Simulation summary

ludwigite-type Ni₂FeO₂(BO₃); r2SCAN+U; band-gap shift per unit pressure: -8.3 meV/GPa; calculated volumetric deformation potential of the energy gap: 1.57 eV; calculated logarithmic volume derivative of the minimum direct bandgap: 0.91 eV; slope of ln(magnetic moment) vs. ln(volume): 0.08; inverse volume compressibility: 190 GPa
BaInAlF6 (space group P3m1); DFT-r2SCAN; band-gap shift per unit pressure: 46.9 meV/GPa; calculated volumetric deformation potential of the energy gap: -2.15 eV; calculated logarithmic volume derivative of the minimum direct bandgap: -0.48 eV; inverse volume compressibility: 45.7 GPa
KCu₂VS₄ (space group Ama2, no. 40); DFT-r2SCAN; band-gap shift per unit pressure: -9.8 meV/GPa; calculated volumetric deformation potential of the energy gap: 0.24 eV; calculated logarithmic volume derivative of the minimum direct bandgap: 0.06 eV; inverse volume compressibility: 24.7 GPa
double perovskite Ba₂CdReO₆; DFT-r2SCAN; band-gap shift per unit pressure: -2.0 meV/GPa; calculated volumetric deformation potential of the energy gap: 0.27 eV; calculated logarithmic volume derivative of the minimum direct bandgap: 0.03 eV; slope of ln(magnetic moment) vs. ln(volume): 0.11; inverse volume compressibility: 134 GPa
ZnV₄S₈ (space group F4̄3m, no. 216); DFT-r2SCAN; band-gap shift per unit pressure: -32.2 meV/GPa; calculated volumetric deformation potential of the energy gap: 2.47 eV; calculated logarithmic volume derivative of the minimum direct bandgap: 2.98 eV; slope of ln(magnetic moment) vs. ln(volume): 0.37; inverse volume compressibility: 76.8 GPa
pyrochlore yttrium digermanate; DFT-r2SCAN; band-gap shift per unit pressure: 62.5 meV/GPa; calculated volumetric deformation potential of the energy gap: -13.5 eV; calculated logarithmic volume derivative of the minimum direct bandgap: -12.9 eV; inverse volume compressibility: 216 GPa
BaAuF₄ (space group I4/mcm, no. 140); DFT-r2SCAN; band-gap shift per unit pressure: 2.3 meV/GPa; calculated volumetric deformation potential of the energy gap: -0.13 eV; calculated logarithmic volume derivative of the minimum direct bandgap: -0.18 eV; slope of ln(magnetic moment) vs. ln(volume): 0.06; inverse volume compressibility: 56.7 GPa
MoAs₂O₇ (space group P2₁/c, no. 14); r2SCAN+U+rVV10; band-gap shift per unit pressure: -14.5 meV/GPa; calculated volumetric deformation potential of the energy gap: 0.43 eV; calculated logarithmic volume derivative of the minimum direct bandgap: 1.68 eV; inverse volume compressibility: 29.4 GPa
HgZn(SCN)₄ (space group I4̄, no. 82); DFT-r2SCAN; band-gap shift per unit pressure: -152 meV/GPa; calculated volumetric deformation potential of the energy gap: 0.94 eV; calculated logarithmic volume derivative of the minimum direct bandgap: 1.11 eV; inverse volume compressibility: 6.2 GPa
Cs₂PBr₅ (space group I4mm, no. 107); r2SCAN+rVV10; band-gap shift per unit pressure: -143 meV/GPa; calculated volumetric deformation potential of the energy gap: 1.83 eV; calculated logarithmic volume derivative of the minimum direct bandgap: 0.90 eV; inverse volume compressibility: 12.8 GPa
CdIn₄P₄S (space group R3m, no. 160); r2SCAN+rVV10; band-gap shift per unit pressure: 65.6 meV/GPa; calculated volumetric deformation potential of the energy gap: -4.51 eV; calculated logarithmic volume derivative of the minimum direct bandgap: -4.51 eV; inverse volume compressibility: 68.8 GPa
Ge7F16 (space group Cc); r2SCAN+rVV10; band-gap shift per unit pressure: -10.9 meV/GPa; calculated volumetric deformation potential of the energy gap: 0.26 eV; calculated logarithmic volume derivative of the minimum direct bandgap: -0.06 eV; inverse volume compressibility: 24.1 GPa